HfWAlC (P$\bar{6}$m2) was studied in r2SCAN, where its cell volume equals 117.0 Å³ and its number of formula units Z equals 2.

YCBr (C2/m) was studied in r2SCAN+D4, where its volume of the conventional unit cell equals 261.0 Å³ and its number of formula units Z equals 4.

Within SevenNet-l3i5 (machine-learned potential), RbK2OCl (P4/mbm) is found to have a unit cell volume (Z = 2) of 295.4 Å³.

Within r2SCAN+rVV10, antiperovskite Sr$_{3}$SnO is found to have a unit cell volume (5 atoms) of 134.3 Å³ and a volume per atom of 26.86 Å³.

RbMgP (P4/nmm) was studied in r2SCAN+rVV10, where its conventional cell volume (6 atoms) equals 157.6 Å³.

Within r2SCAN, RaCu$_{2}$S$_{2}$ (I4/mmm) is found to have a unit cell volume of 199.6 Å³ and a number of formula units Z of 2.

Mg3YFeZn (Cmmm) was studied in PBE, where its unit cell volume equals 984.0 Å³ and its number of atoms in the cell equals 48.

Cd$_{2}$HgZnTe$_{4}$ (Pm) was studied in BEEF-vdW, where its conventional cell volume (8 atoms) equals 285.4 Å³.

Cd$_{4}$OTe$_{3}$ (P3m1) was studied in r2SCAN, where its conventional cell volume equals 241.8 Å³ and its number of formula units Z equals 1.

Within TPSS, InAlNSb (P$\bar{4}$m2) is found to have a cell volume V (8 atoms) of 165.4 Å³ and a volume per atom of 20.67 Å³.

Within PBEsol, CsCl-type MgAg is found to have a cell volume (Z = 1) of 35.40 Å³.

Within r2SCAN, Y2AuPd3 (P4mm) is found to have a unit cell volume (6 atoms) of 117.2 Å³ and a volume per atom of 19.54 Å³.

Within PBEsol, BaPb$_{2}$GaO$_{4}$F (I4/mcm) is found to have a unit cell volume of 551.7 Å³ and a number of atoms in the cell of 36.

Sr$_{3}$Fe$_{2}$O$_{4}$Cl$_{2}$ (I4/mmm) was studied in r2SCAN, where its unit cell volume (Z = 2) equals 363.2 Å³ and its volume per atom equals 16.51 Å³.

Gd$_{4}$SiS$_{3}$ (I4/mmm) was studied in r2SCAN, where its cell volume V (Z = 2) equals 366.6 Å³.

Li$_{5}$Al$_{3}$Mo$_{2}$O$_{10}$ (Cmc2$_{1}$) was studied in r2SCAN+U, where its unit cell volume (Z = 4) equals 704.0 Å³ and its volume per atom equals 8.800 Å³.